Computed values

compound; symmetry; case; functional; remark; result
chalcopyrite ZnGeAs2; I-42d; -; DFT-r2SCAN; -; bulk modulus B0 70 GPa
monoclinic Sr₃Pt₃In; #12; -; DFT-r2SCAN; -; "plasma energy ħω_p 2.84 eV; vF,rms 4.77 ×10⁵ m/s; bulk resistivity × electron mean free path 31.6 ×10⁻¹⁶ Ω m²; smallest principal plasma frequency 2.47 eV; ħω_p (max) 3.21 eV; ρλ product along the best axis 25.6 ×10⁻¹⁶ Ω m²"
lutetium orthovanadate (100)/cubic hafnium oxide (111) interface; -; -; r2SCAN+rVV10 with HSE06 band edges; -; "valence band offset (LuVO₄ relative to HfO₂) -0.394 eV; conduction band offset (LuVO₄ relative to HfO₂) -1.40 eV"
indium arsenide (110)/dysprosium oxide (110) interface; -; -; r2SCAN+rVV10 with HSE06 band edges; 4f levels left out; "valence band offset (InAs relative to Dy₂O₃) 2.41 eV; conduction band offset (InAs relative to Dy₂O₃) -2.80 eV"
rhombohedral K₃Y₃MnS₈; #166; -; r2SCAN+rVV10; -; total magnetic moment per atom 0.00 Bohr magnetons per atom
CsRbCl2F8; I-4; -; r2SCAN shifted to the HSE06 gap; -; "long-wavelength index of refraction 1.65; electronic contribution to the dielectric constant 2.72; refractive index at a wavelength of 589 nm 1.68; static electronic birefringence 0.373; optical anisotropy Δn (589 nm) 0.405; Abbe no. 33"
AuO(OH); P-1; -; DFT-HSE06; -; theoretical energy gap 2.36 eV
rhombohedral RaAl₂As₂O₇; #155; -; DFT-r2SCAN; -; "Vzz at the Ra nucleus 6.90 ×10²¹ V/m²; Ra-site field-gradient asymmetry parameter 0.00; Vzz at the Al nucleus -1.65 ×10²¹ V/m²; Al-site field-gradient asymmetry parameter 0.00; unsigned quadrupole coupling constant (QCC) of Al 5.83 MHz; highest-frequency Al NQR line 1.75 MHz"
Cs4KPu3O12; I4/m; -; r2SCAN+U; -; "electron occupation of the 5p subshell per cesium atom 5.9; band center ε_5p − E_VBM of occupied Cs states -6.65 eV; electron occupation of the 3p subshell per potassium atom 6.0; band center ε_3p − E_VBM of occupied K states -12.46 eV; electron occupation of the 6d subshell per plutonium atom 1.6; band center ε_6d − E_VBM of occupied Pu states -3.59 eV"
Sr2Sn3Ge; Pmm2; -; DFT-r2SCAN; -; density of states at the Fermi level with spin-orbit coupling 0.33 per eV per atom
trigonal Ba₅Ta₄O₁₅; #164; absolute temperature 300 K; DFT-r2SCAN; -; "phonon frequency below which 50% of the heat is carried 59 1/cm; phonon frequency below which 90% of the heat is carried 314 1/cm"
HfSe3; P21/m; Sb on Se's site, site 2e at 0.61 0.25 0.83; r2SCAN+rVV10 with HSE06 band edges; -; "N_unpaired (q = +2) 1; N_unpaired (q = +1) 0.00; N_unpaired (q = 0) 1; N_unpaired (q = -1) 0.00"